r2SCAN+rVV10 gives InCTe (space group P-6m2) a magnetic moment of 0.00 μB per formula unit.